Computed values

MACE-MPA-0 (machine-learned potential) gives ScMn₂Al₄ [I4/mmm] a unit cell volume (14 atoms) of 211.3 Å³.

r2SCAN predicts that IrCuZn [C2/m] has a unit cell volume (Z = 4) of 157.6 Å³ and a volume per atom of 13.13 Å³.

PET-OMat-S (machine-learned potential) predicts that GaAl₂BAs₄ [Imm2] has a unit cell volume of 339.4 Å³ and a number of atoms in the cell of 16.

SevenNet-l3i5+D3(BJ) (machine-learned potential) gives ordered HfGe₀.₅Si₀.₅O₄ [I4̄] a unit cell volume (24 atoms) of 241.5 Å³.